Computed values

Task: estimate the GGA-PBE result for B2 NiGa (space group Pm-3m).
Answer: cell volume (2 atoms) 24.89 Å³ and volume per atom 12.45 Å³

Q: What does r2SCAN+D4 give for MnP-type PtGe?
A: The volume of the unit cell is 130.1 Å³, the number of formula units Z is 4 and the volume per atom is 16.26 Å³.

Task: estimate the PET-OMat-S (machine-learned potential) result for monoclinic SnGe3S4 (space group Pm).
Answer: cell volume V 180.1 Å³ and number of formula units Z 1

Task: estimate the MACE-MPA-0 (machine-learned potential) result for monoclinic ordered Ga0.4Al0.6Sb0.4P0.6 (space group Cm).
Answer: unit cell volume 477.6 Å³ and number of atoms in the cell 20

Task: estimate the GGA-PBEsol result for tetragonal In2K3Cl5 (space group I4/mmm).
Answer: unit-cell volume 610.8 Å³ and number of atoms in the cell 20

Task: estimate the PET-OMat-S (machine-learned potential) result for monoclinic WCa2SeO8 (space group P2/c).
Answer: conventional cell volume (24 atoms) 319.2 Å³

Q: What does r²SCAN give for cubic Eu3SbBr3 (space group Pm-3m)?
A: The unit cell volume is 251.7 Å³ and the number of formula units Z is 1.

Task: estimate the PET-OMAD-S (machine-learned potential) result for CdHg4Se5 (space group I-4m2).
Answer: conventional cell volume 573.7 Å³ and number of atoms in the cell 20

Task: estimate the HSEsol result for CsGeCl3 (space group Pm).
Answer: cell volume V (Z = 2) 341.0 Å³

Task: estimate the PET-MAD-S 1.6 (machine-learned potential) result for rhombohedral Al2YLuO6 (space group R32).
Answer: volume of the conventional unit cell (hexagonal axes) 299.5 Å³, number of atoms in the cell 30 and volume per atom 9.985 Å³

Task: estimate the r²SCAN result for trigonal Al4Cu5Co (space group P3m1).
Answer: unit cell volume (10 atoms) 130.2 Å³

Task: estimate the DFT-LDA result for ZnSnO2 (space group P4mm).
Answer: unit cell volume (Z = 1) 63.93 Å³